r2SCAN gives thallium mercury gallium selenide (TlHg2GaSe4) in P-42_1c, no. 114 a conventional cell volume (16 atoms) of 457.9 Å³.

PET-OMat-S (machine-learned potential) predicts that InSnBi intermetallic in F-43m, no. 216 has a volume of the conventional unit cell (Z = 4) of 419.9 Å³.

r2SCAN predicts that scandium gallium nitride (ScGaN2) in R-3m, no. 166 has a unit cell volume (hexagonal axes) of 249.1 Å³, a number of formula units Z of 6 and a volume per atom of 10.38 Å³.

PBEsol gives barium lead tantalum oxide (BaPbTa2O6) in P4/mmm, no. 123 a cell volume of 133.7 Å³ and a number of formula units Z of 1.